First-principles data

At the r2SCAN level, RhCoSc2 in P4/mmm shows a net moment of 0.00 μB/formula unit.

According to r2SCAN, ZrNiPd2 in I4/mmm has a total magnetic moment per formula unit of 0.00 μB.

According to r²SCAN+rVV10, TiRbPo2 in C2/c has a net moment of 0.00 μB/formula unit.

At the r2SCAN level, CoRhCaP2 in I-4m2 (remark: other calculations of this phase find no net moment) shows a total magnetic moment of 1.22 μB/formula unit.

According to r²SCAN+rVV10, VZrS3Se in P3m1 (remark: another spin order may be lower) has a magnetic moment of 1.03 μB per formula unit.

At the r2SCAN level, AlHf4C2 in Cmcm shows a magnetic moment per formula unit of 0.00 μB.

According to r2SCAN, K2LiSb3O9 in C2/c has a total spin moment per formula unit of 0.00 μB.

At the HSE06 level, TaLuSr2N4 in P2/c shows a magnetic moment per formula unit of 0.00 μB.

At the PBEsol+SOC level, Mn2FeSi in Pmmm (remark: doubtful; other calculations of this phase find no net moment) shows a total spin moment of 2.03 μB per formula unit.

At the r2SCAN level, PtSrRb2O4 in P2/c shows a total magnetic moment of 0.00 μB per formula unit.

According to r2SCAN, Cr3Sr2As2O2 in I-4m2 (remark: another spin order may be lower) has a net magnetic moment of 3.22 μB per formula unit.

At the LDA level, TiCu2Al in P4/mmm shows a total spin moment of 0.00 μB per formula unit.

According to PW91, ReMoTe4 in P-6m2 has a M_tot per f.u. of 0.33 μB.

According to r2SCAN, GaCuLaSrO5 in Cm has a magnetic moment of 0.00 μB/formula unit.

At the r2SCAN level, Sc6PTe5 in C2/m shows a magnetic moment per formula unit of 0.78 μB.

According to r2SCAN, PtCoV6 in Pm-3 has a magnetic moment per formula unit of 0.81 μB.

According to r²SCAN+rVV10, TlPd2Sc in Fm-3m has a net magnetic moment of 0.00 μB per formula unit.

According to r2SCAN, Mn3Ru4Ir9 in R-3m has a magnetic moment of 0.00 μB per formula unit.

At the r2SCAN level, AlCo2MnSc2 in C2/m (remark: another spin order may be lower) shows a total magnetic moment per formula unit of 3.84 μB.

At the r2SCAN level, Ta36MgSi17C18 in P-6m2 shows a magnetic moment per formula unit of 0.00 μB.

At the PBEsol level, WMnSrBaO6 in F-43m (remark: other calculations of this phase find no net moment) shows a total magnetic moment per formula unit of 4.70 μB.

According to HSE06, RbGaSi7P2 in Pm has a total spin moment of 0.00 μB/formula unit.

According to PBE+D3, ZrICl in P3m1 has a total magnetic moment of 0.00 μB/formula unit.

According to r2SCAN, MnMo3V4 in P4/mmm has a net moment of 0.00 μB/formula unit.